[DFT (r2SCAN)] Ta₃Zr₂Ge₄ (P2₁/c): magnetic moment = 0.00 μB per formula unit
[r2SCAN+rVV10] Po2Te3 (P3m1): magnetic moment = 0.00 μB per formula unit
[DFT (PBEsol)] Os₂NpSi₂ (I4/mmm): magnetic moment = 3.22 μB per formula unit
[DFT (PBEsol)] In₃Gd (Pm3̄m) (remark: other calculations of this phase find no net moment): magnetic moment = 6.96 μB per formula unit